Calculated properties

Crystal, Functional, Remark, Result
amorphous Al47Hf36La17 oxide, r2SCAN+rVV10, a learned potential made the glass, average Born effective charge of Al 2.84 e; average Born effective charge of Hf 4.64 e; average Born effective charge of La 4.10 e; average Born effective charge of O -2.21 e
Si0.66Al0.14Ti0.12B0.08O1.89 glass, r2SCAN+rVV10, a learned potential made the glass, average Born effective charge of Al 2.78 e; average Born effective charge of B 2.28 e; average Born effective charge of O -1.71 e; average Born effective charge of Si 3.35 e; average Born effective charge of Ti 3.71 e
amorphous Hf42Si34Al24 oxide, r2SCAN+rVV10, a learned potential made the glass, average Born effective charge of Al 2.91 e; average Born effective charge of Hf 4.60 e; average Born effective charge of O -2.01 e; average Born effective charge of Si 3.42 e
amorphous Si91Ti9 oxide, r2SCAN+rVV10, a learned potential made the glass, average Born effective charge of O -1.67 e; average Born effective charge of Si 3.31 e; average Born effective charge of Ti 3.69 e
Ta0.54Si0.3Al0.08La0.08O2.19 glass, r2SCAN+rVV10, a learned potential made the glass, average Born effective charge of Al 3.09 e; average Born effective charge of La 4.25 e; average Born effective charge of O -2.14 e; average Born effective charge of Si 3.72 e; average Born effective charge of Ta 5.56 e
amorphous As10Se76S14, r2SCAN+rVV10, a learned potential made the glass, average Born effective charge of As 1.71 e; average Born effective charge of S -0.43 e; average Born effective charge of Se -0.14 e
amorphous Nb78La22 oxide, r2SCAN+rVV10, a learned potential made the glass, average Born effective charge of La 4.65 e; average Born effective charge of Nb 5.93 e; average Born effective charge of O -2.47 e
Al0.67B0.33OxNy glass (N/(N+O) = 0.24), r2SCAN+rVV10, a learned potential made the glass, average Born effective charge of Al 2.76 e; average Born effective charge of B 2.07 e; average Born effective charge of N -2.08 e; average Born effective charge of O -1.83 e